First-principles data

## monoclinic ZrO$_2$ in P2$_1$/c, substitutional La on the Zr site adjacent to substitutional C on the O site (La$_{\mathrm{Zr}}$–C$_{\mathrm{O}}$)
PBE0 results
transition level above valence band (+3/0): 3.39 eV
transition level above valence band (0/-1): 3.64 eV
transition level above valence band (-1/-3): 4.02 eV

## trigonal V$_4$Mo$_2$Ru$_3$ in P$\bar{3}$m1
r2SCAN results
field gradient Vzz (Mo): -0.23 ×10²¹ V/m²
field gradient's asymmetry (Mo): 0.00
quadrupole coupling size (Mo): 0.120 MHz
highest NQR line (Mo): 0.036 MHz

## monoclinic CaVSi$_2$O$_6$ in C2/c, at T = 300 K
r2SCAN+U results
cubic forces at classical thermal displacements percent of harmonic: 14
four phonon percent of heat carrying phonons scattering: 10
tunnelling percent of conductivity: 7

## amorphous Si$_{0.2}$Hf$_{0.8}$O$_2$/WSe$_2$ monolayer interface
r2SCAN with hybrid band edges results
remark: a learned potential made the glass; this method failed its lab check
electron barrier: 1.474 eV
hole barrier: 3.362 eV